Formula, Symmetry, Theory, Result
tetragonal Al2PSb, P-4m2, DFT-PBEsol, unit-cell volume 97.79 Å³; number of formula units Z 1
hexagonal Y4SnN3, P6_3/mmc, r²SCAN+rVV10, unit-cell volume (16 atoms) 280.0 Å³